DFT-r2SCAN gives MgNiGaO4 (space group No. 74) (+1% biaxial strain in the (100) plane) a maximum distance from Mg to its first-shell neighbors of 2.048 angstrom and a (100) out-of-plane strain of -0.757 %.